ordered Ge0.5Si0.5S2 (I-4, #82), Sb dopant on a Ge site, growth conditions most conducive to defect formation; r2SCAN with HSE06 band edges; formation energy ΔE_f with the Fermi level at the center of the bandgap: 1.13 eV
InAlN2 (I-42d), Mg on Al's site, in equilibrium with the phases into which the crystal would decompose; r2SCAN with HSE06 band edges; formation energy ΔE_f with the Fermi level at the center of the bandgap: 1.39 eV
chalcopyrite In0.5Al0.5As, Mg dopant on an Al site, growth conditions most conducive to defect formation; r2SCAN+rVV10 with HSE06 band edges; formation energy ΔE_f with the Fermi level at the center of the bandgap: 0.42 eV
La3NbO7 (Cmcm, #63), O vacancy, Wyckoff site 16h, x = 0.12, y = 0.31, z = 0.53, growth conditions giving the lowest defect formation energy; r2SCAN with HSE06 band edges (remark: further charges may be stable; The perfect crystal gains by a distortion that a defect or a carrier set off in another calculation, so it is probably unstable at 0 K, and these numbers are for the undistorted form); formation energy ΔE_f with the Fermi level at the center of the bandgap: -2.35 eV
La2Zr2O7 (Fd-3m, #227), native La interstitial, growth conditions most conducive to defect formation; r2SCAN with HSE06 band edges (remark: further charges may be stable); formation energy ΔE_f with the Fermi level at the center of the bandgap: 0.21 eV
BeCN2 (I-42d, #122), P dopant on a N site, chemical potential limit: equilibrium with host decomposition phases; r2SCAN with HSE06 band edges (remark: further charges may be stable); formation energy ΔE_f with the Fermi level at the center of the bandgap: 6.17 eV
LiPrO2 (P21/c, #14), Pr vacancy, growth conditions most conducive to defect formation; r2SCAN with HSE06 band edges (remark: further charges may be stable); formation energy ΔE_f with the Fermi level at the center of the bandgap: 0.56 eV
MgGa2SiN4 (I-42m, #121), P dopant on a Si site, growth conditions most conducive to defect formation; r2SCAN with HSE06 band edges; formation energy ΔE_f with the Fermi level at the center of the bandgap: -0.32 eV
3R-CuAlO2, C dopant on an O site, growth conditions most conducive to defect formation; r2SCAN with HSE06 band edges; formation energy ΔE_f with the Fermi level at the center of the bandgap: 7.13 eV
Zr5Ti7O24 (Pc, #7), H in an interstitial position, growth conditions most conducive to defect formation; r2SCAN with HSE06 band edges (remark: further charges may be stable); formation energy ΔE_f with the Fermi level at the center of the bandgap: 0.31 eV
YTa3N6 (P21/m, #11), Y vacancy, chemical potential limit: equilibrium with host decomposition phases; r2SCAN with HSE06 band edges (remark: further charges may be stable); formation energy ΔE_f with the Fermi level at the center of the bandgap: 2.88 eV
high-temperature clinoenstatite (MgSiO3), P dopant on a Si site, growth conditions most conducive to defect formation; r2SCAN with HSE06 band edges; formation energy ΔE_f with the Fermi level at the center of the bandgap: 0.37 eV
ordered CuGa0.5Al0.5SeS (C2, #5), Mg dopant on a Ga site, growth conditions most conducive to defect formation; r2SCAN with HSE06 band edges; formation energy ΔE_f with the Fermi level at the center of the bandgap: -0.05 eV
2H-SiC (P63mc), P on Si's site, in the growth that favours it most; r2SCAN with HSE06 band edges (remark: further charges may be stable); formation energy ΔE_f with the Fermi level at the center of the bandgap: 0.31 eV
Mg3HgS4 (P-43m), Al on Mg's site, in the growth that favours it most; r2SCAN with HSE06 band edges; formation energy ΔE_f with the Fermi level at the center of the bandgap: -0.31 eV
ZnSiAsP (Cc, #9), antisite As on the P sublattice, growth conditions most conducive to defect formation; r2SCAN with HSE06 band edges; formation energy ΔE_f with the Fermi level at the center of the bandgap: 0.06 eV
ZnCN2 (I-42d, #122), Er dopant on a Zn site, chemical potential limit: equilibrium with host decomposition phases; r2SCAN with HSE06 band edges; formation energy ΔE_f with the Fermi level at the center of the bandgap: 1.38 eV
SrHg2O2Cl2 (P21/c, #14), Sr vacancy, chemical potential limit: equilibrium with host decomposition phases; r2SCAN with HSE06 band edges (remark: further charges may be stable); formation energy ΔE_f with the Fermi level at the center of the bandgap: 3.67 eV
VO(PO4) (P4/n), V vacancy, in the growth that favours it most; r2SCAN+rVV10 with HSE06 band edges (remark: further charges may be stable); formation energy ΔE_f with the Fermi level at the center of the bandgap: 7.06 eV
orthorhombic Sb2S3, S vacancy, growth environment most conducive to this defect, lattice site 4c (0.2, 0.25, 0.31); r2SCAN+rVV10 with HSE06 band edges (remark: further charges may be stable); formation energy ΔE_f with the Fermi level at the center of the bandgap: 0.73 eV
Zn4Se3S (R3m), interstitial H, in the growth that favours it most; r2SCAN with HSE06 band edges; formation energy ΔE_f with the Fermi level at the center of the bandgap: 2.00 eV
CaY2S4 (Pnma), Mg on Y's site, site 4c at 0.39 0.25 0.92, in the growth that favours it most; r2SCAN with HSE06 band edges (remark: further charges may be stable); formation energy ΔE_f with the Fermi level at the center of the bandgap: 0.55 eV
ordered Sr0.5Ca1.5Ge (Pmc21, #26), B dopant on a Ge site, Wyckoff site 2a, (x, y, z) = (0, 0.36, 0.76), atomic chemical potentials minimizing the defect formation energy; r2SCAN with HSE06 band edges; formation energy ΔE_f with the Fermi level at the center of the bandgap: 1.87 eV
Pb3GeO5 (P21, #4), native O interstitial, growth conditions most conducive to defect formation; r2SCAN with HSE06 band edges (remark: further charges may be stable); formation energy ΔE_f with the Fermi level at the center of the bandgap: 1.40 eV